DFT results

Task: estimate the r²SCAN + SOC result for holes in Sn5Se7 (C2/m, no. 12) (remark: The undoped crystal's own electrons and holes change the coefficient by 10 μV/K or more up to 10²⁰ per cm³ at 300 K, up to 10²¹ at 600 K and up to 10²¹ at 900 K, and the second set's often at heavier doping and lower temperature too. Those values, of which some even have their sign reversed, hang on the overlap, and on giving electrons and holes the same relaxation time. r2SCAN can close a real gap. HSE06 gives these bands no gap).
Answer: Seebeck coefficient (1e+20 cm⁻³ doping, 900 K) 7 μV K⁻¹ and Seebeck coefficient (1e+21 cm⁻³ doping, 900 K) 20 μV K⁻¹

Q: What does r²SCAN+U give for Ba2YWO6 (P42/m)?
A: The magnetization M is 0.1 μB per atom.

Q: What does GGA-PBEsol give for Ba3B2Ti3O12 (P-62m, no. 189) (remark: without LO-TO splitting)?
A: The highest-frequency Γ mode without LO–TO splitting is 1320 cm^-1.

Q: What does r²SCAN give for Ga10Mg2Ca (Fmmm, no. 69)?
A: The average Bader volume per Ca atom is 15.6 Å^3, the average Bader volume per Mg atom is 6.6 Å^3 and the average Bader volume per Ga atom is 22.3 Å^3.

Q: What does r²SCAN give for AuPt4Ca2Ge3 (P-4m2, no. 115)?
A: The Re(ε) at 633 nm is -7.9 and the Im(ε) at 633 nm is 15.

Q: What does r²SCAN give for Zr6FeSi2 (P-62m)?
A: The volume per atom is 20 A^3/atom.

Task: estimate the r²SCAN shifted to the HSE06 gap result for InBe2KF8 (C2/m, no. 12).
Answer: refractive index in the long-wavelength limit 1.36, high-frequency relative permittivity 1.86, index of refraction at 589 nm 1.37, birefringence Δn at long wavelengths 0.010, birefringence value (Δn) at λ = 589 nm 0.011 and Abbe coefficient 100

Task: estimate the r²SCAN result for Sc4GeAs3 (Pm-3m, no. 221).
Answer: plasma frequency 3.57 eV, root mean square (RMS) electron velocity on the Fermi surface 6.35 ×10⁵ m/s and product of resistivity and mean free path 25.1 ×10⁻¹⁶ Ω m²

Q: What does GGA-PBEsol give for ZnMgBa6S8 (R32, no. 155)?
A: The low-frequency dielectric constant is 13.

Task: estimate the GGA-PBEsol result for ordered Mg0.5Hg0.5O (P6_3/mmc, no. 194).
Answer: volume per atom 13 A^3/atom

Q: What does r²SCAN+rVV10 give for Au2NaRb3P2 (Pm, no. 6)?
A: The electron effective mass m* is 0.35 m₀.

Task: estimate the r²SCAN+U result for MoZrCa2O6 (P2_1/c, no. 14).
Answer: F_vib including zero-point energy at 50 K 62 meV atom⁻¹, F_vib including zero-point energy at 100 K 60 meV atom⁻¹, F_vib including zero-point energy at 200 K 52 meV atom⁻¹, F_vib including zero-point energy at 298 K 35 meV atom⁻¹, F_vib including zero-point energy at 600 K -53 meV atom⁻¹ and F_vib including zero-point energy at 1000 K -226 meV atom⁻¹

Q: What does r²SCAN give for TaCu3TeSe2S (Cm, no. 8) (remark: signs depend on the cell's orientation)?
A: The piezoelectric constant e31 is -0.09 C/m², the piezoelectric constant e32 is 0.15 C/m², the piezoelectric constant e33 is 0.04 C/m² and the piezoelectric constant e35 is 0.02 C/m².

Q: What does r²SCAN give for ScTiMo2C3 (Cm)?
A: The absorptive part ε_2 of the interband dielectric function averaged from 800 to 2500 nm is 37.

Task: estimate the DFT-LDA result for tetragonal Heusler FeRh2Sb.
Answer: DOS near E_F (about ±0.2 eV) 1.004 states/eV per atom, average band velocity magnitude at E_F 2.554 10⁵ m/s, spin polarisation of the electronic states near the Fermi level -61.65 % and largest local spin magnetic moment μ_spin 2.695 Bohr magnetons

Task: estimate the HSEsol result for Al4AsS3 (I4/mmm, no. 139) (uniaxial ε_[001] = +3.6%, ε_⊥ = 0).
Answer: DOS near E_F (about ±0.2 eV) 0.289 states/eV per atom, strain energy 9.770 meV atom⁻¹ and longitudinal stress in uniaxial tension (+) or compression (−) 4.521 GPa

Task: estimate the r²SCAN result for Sc4Ga3Al (Pmm2).
Answer: volume per atom 20 A^3/atom

Q: What does r²SCAN give for caesium trifluoromethoxide (P2_1/c, no. 14)?
A: The hull distance is 0.0 meV atom⁻¹, the cohesive energy is 4.45 eV per atom and the crystallographic density D_x is 3.32 g/cm^3.

Q: What does r²SCAN give for GaNb4Ge (P4/mcc, no. 124)?
A: The principal component of the electric field gradient at the niobium site is -2.30 ×10²¹ V/m², the η_Q(Nb) is 0.88, the size of the Nb NMR quadrupolar coupling C_Q is 17.8 MHz, the Nb NQR frequency ν_NQR (highest line) is 2.77 MHz, the principal component of the electric field gradient at the gallium site is 7.13 ×10²¹ V/m² and the η_Q(Ga) is 0.00.

Q: What does r²SCAN give for Zr2N2Se (P6_3/mmc, no. 194)?
A: The frequency ω of the strongest infrared-active mode is 477 cm^-1, the intensity of the strongest IR band is 5588 km/mol, the total IR intensity is 8416 km/mol and the highest polar LO phonon frequency is 658 cm^-1.

Task: estimate the r²SCAN result for PtWNb14 (Cmmm, no. 65).
Answer: ratio of absorption cross-section to particle volume for a small sphere suspended in water at wavelengths of 400 to 700 nm 12 μm²/μm³ and ratio of absorption cross-section to particle volume for a small sphere suspended in water at wavelengths of 700 to 1350 nm 3.4 μm²/μm³

Q: What does r²SCAN give for Ce2N2Te (I4/mmm, no. 139)?
A: The bulk-to-shear modulus ratio is 2.05, the longitudinal wave velocity is 4.31 km s⁻¹, the shear sound velocity is 2.34 km s⁻¹, the mean sound velocity v_m is 2.61 km s⁻¹, the Θ_D is 285 K and the κ_min is 0.67 W/mK.

Task: estimate the HSE result for the complex formed by substitutional Y on the Ti site and an O vacancy (YTi–VO) in anatase titania.
Answer: binding energy (Y(Ti)× + V(O)•• ⇌ (Y(Ti)-V(O))••, > 0 is attractive) -0.08 eV

Task: estimate the r²SCAN result for ZnPd14Hf (P4/mmm, no. 123).
Answer: heat of formation -0.3 eV per atom

Task: estimate the r²SCAN result for Fe2Ni6Pt (C2/m).
Answer: orbital-resolved DOS at E_F for Fe 3d (eV⁻¹ per Fe atom) 0.53, orbital-resolved DOS at E_F for Ni 3d (eV⁻¹ per Ni atom) 0.84 and orbital-resolved DOS at E_F for Pt 5d (eV⁻¹ per Pt atom) 0.59

Q: What does r²SCAN shifted to the HSE06 gap give for Ruddlesden-Popper HfSr2O4?
A: The refractive index in the long-wavelength limit is 1.89, the high-frequency relative permittivity is 3.58, the index of refraction at 589 nm is 1.92, the birefringence Δn at long wavelengths is 0.033, the birefringence value (Δn) at λ = 589 nm is 0.034 and the Abbe coefficient is 42.

Task: estimate the r²SCAN+rVV10 with HSE06 band edges result for substitutional Ta on the Ti site (TaTi) in Ti2RbBr9 (P2/c, no. 13) (atomic chemical potentials pinned by the products of host decomposition).
Answer: defect formation energy of the +1 charge state for E_F at the valence band edge -1.50 eV, defect formation energy of the 0 charge state for E_F at the valence band edge 0.27 eV and defect formation energy of the -1 charge state for E_F at the valence band edge 2.82 eV

Task: estimate the r²SCAN+rVV10 result for PbFr2Br2Cl2 (I4/mmm, no. 139).
Answer: size of the Br NMR quadrupolar coupling C_Q 69.8 MHz, Br NQR frequency ν_NQR (highest line) 34.9 MHz, principal component of the electric field gradient at the chlorine site 7.89 ×10²¹ V/m², η_Q(Cl) 0.17, size of the Cl NMR quadrupolar coupling C_Q 15.6 MHz and Cl NQR frequency ν_NQR (highest line) 7.83 MHz

Task: estimate the r²SCAN+U result for CaIrO3-type CoNaF3.
Answer: m_h* along a 7.9 m₀ and hole effective mass along the c axis 8.1 m₀

Q: What does HSE give for PtNiRh3Ir2 (P-1, no. 2)?
A: The computed bandgap energy is 0.0 eV.

Q: What does r²SCAN give for Si on Ge's site in amorphous GeO2 (mean over sites) (remark: the same calculation in HSE06 failed its lab check; a learned potential made the glass)?
A: The E(0/+) - E_VBM is -0.09 eV and the E(2-/0) - E_VBM is 4.19 eV.

Q: What does Stillinger-Weber (force field) give for ZnHgCd2Se4 (R3m, no. 160)?
A: The VRH shear modulus G is 26.69 GPa, the VRH Young's modulus is 69.17 GPa, the elastic tensor component C11 is 100.2 GPa, the elastic tensor component C12 is 39.96 GPa, the elastic tensor component C13 is 34.37 GPa and the elastic tensor component C33 is 91.39 GPa.